DFT results

vdW-DF-C09 gives TiAu2 in P4/nmm a volume of the conventional unit cell (Z = 2) of 99.93 Å³.
HSE06 predicts that Ga$_3$InAs$_2$Sb$_2$ in R3m, #160 has a volume of the conventional unit cell (hexagonal axes) of 655.4 Å³ and a number of formula units Z of 3.
PBEsol predicts that Zn$_3$PtMg$_3$Ge$_2$ in P$\bar{6}$2m, #189 has a volume of the conventional unit cell (9 atoms) of 153.3 Å³.
r²SCAN predicts that Cs$_2$GeClBr$_3$ in Immm, #71 has a volume of the conventional unit cell (Z = 2) of 526.1 Å³.
HSE06 predicts that WIn$_6$O$_{12}$ in R$\bar{3}$, #148 has a volume of the conventional unit cell (hexagonal axes) of 702.0 Å³, a number of formula units Z of 3 and a volume per atom of 12.31 Å³.
SCAN gives L12 PtPd3 in Pm-3m a volume of the conventional unit cell of 58.89 Å³ and a number of atoms in the cell of 4.
HSE06+D3 predicts that normal spinel Al$_2$MgO$_4$ has a volume of the conventional unit cell (Z = 8) of 514.6 Å³ and a volume per atom of 9.190 Å³.
PBE gives CaCuZrO4 in I4mm a volume of the conventional unit cell of 168.1 Å³ and a number of atoms in the cell of 14.